Calculated properties

## Ru2FeSi (Fm-3m)
DFT-PBE results
volume per atom: 12.9 Å³/atom